DFT results

At the r2SCAN meta-GGA level, M-niobium pentoxide shows an energy above the convex hull of 16 meV/atom, an atomization energy per atom of 6.74 eV/atom and a mass per unit volume of 4.44 g/cm3. In experiments on it, the density is 4.4 g/cm³ (M, X-ray density). In experiments on Nb2O5 (phase not stated), the cohesive energy is 6.79 eV per atom.
According to r2SCAN+rVV10, C16H12CoN2O4 (Cc) has an energy above the convex hull of 224 meV/atom, an atomization energy per atom of 5.28 eV/atom and a mass per unit volume of 1.60 g/cm3.
At the r2SCAN meta-GGA level, KNa(O2)2 (P2/c) shows an energy above the convex hull of 21 meV/atom, an atomization energy per atom of 3.09 eV/atom and a mass per unit volume of 2.26 g/cm3.
According to r2SCAN+rVV10, C9H10BrIO (P-1) has an energy above the convex hull of 214 meV/atom, an atomization energy per atom of 4.55 eV/atom, a mass per unit volume of 2.24 g/cm3 and a formation enthalpy with spin-orbit coupling of -0.075 eV/atom.
According to r2SCAN+rVV10, C6H7IN2S (P-1) has an energy above the convex hull of 190 meV/atom, an atomization energy per atom of 4.60 eV/atom, a mass per unit volume of 2.16 g/cm3 and a formation enthalpy with spin-orbit coupling of -0.080 eV/atom.
According to r2SCAN meta-GGA, Cu4CoGe2S7 (C2) has an energy above the convex hull of 1 meV/atom, an atomization energy per atom of 3.92 eV/atom and a mass per unit volume of 4.46 g/cm3. As measured, it has a density of 4.396 g/cm³ (monoclinic, from X-ray lattice parameters).
According to r2SCAN+rVV10, rock-salt thallium chloride (Fm-3m) has an energy above the convex hull of 39 meV/atom, an atomization energy per atom of 3.01 eV/atom, a mass per unit volume of 6.18 g/cm3 and a formation enthalpy with spin-orbit coupling of -1.087 eV/atom. Measurements on it find a density of 6.37 g/cm³ (NaCl structure). Measurements on TlCl (Pm-3m) find a cohesive energy of 508 kJ/mol (heats of formation). Measurements on TlCl (cubic, Pm-3m) find a formation enthalpy of -204 kJ/mol (298 K).
According to r2SCAN+rVV10, Rb5AgAs2 (P63/mmc) has an energy above the convex hull of 6 meV/atom, an atomization energy per atom of 2.12 eV/atom and a mass per unit volume of 3.74 g/cm3.
According to r2SCAN meta-GGA, BaSr2H6 (Immm) has an energy above the convex hull of 43 meV/atom, an atomization energy per atom of 2.79 eV/atom and a mass per unit volume of 3.24 g/cm3.
According to r2SCAN+U, Ba8Y4CuW3O24 (I4/mmm) has an energy above the convex hull of 19 meV/atom and a mass per unit volume of 6.80 g/cm3.
According to r2SCAN meta-GGA, RuSbP (Pmn21) has an energy above the convex hull of 61 meV/atom, an atomization energy per atom of 4.50 eV/atom, a mass per unit volume of 7.84 g/cm3 and a formation enthalpy with spin-orbit coupling of -0.425 eV/atom.
According to r2SCAN meta-GGA, SrY2RhO6 (P21/c) has an energy above the convex hull of 139 meV/atom, an atomization energy per atom of 5.98 eV/atom and a mass per unit volume of 5.65 g/cm3.
According to r2SCAN+rVV10, C2H12F5N6Sb (C2/m) has an energy above the convex hull of 7 meV/atom, an atomization energy per atom of 3.98 eV/atom, a mass per unit volume of 2.14 g/cm3 and a formation enthalpy with spin-orbit coupling of -0.927 eV/atom.
At the r2SCAN meta-GGA level, BaAs2O6 (P-31m) shows an energy above the convex hull of 0.0 meV/atom, an atomization energy per atom of 4.67 eV/atom and a mass per unit volume of 5.22 g/cm3.
According to r2SCAN+rVV10, Ba2SrZn2P4 (C2/m) has an energy above the convex hull of 2 meV/atom, an atomization energy per atom of 3.70 eV/atom and a mass per unit volume of 4.66 g/cm3.
At the r2SCAN meta-GGA level, Ce3CuSnS7 (P63) shows an energy above the convex hull of 0.0 meV/atom, an atomization energy per atom of 5.03 eV/atom, a mass per unit volume of 4.95 g/cm3 and a formation enthalpy with spin-orbit coupling of -1.715 eV/atom. In experiments on it, the density is 5.059 g/cm³ (hexagonal, calculated from X-ray cell).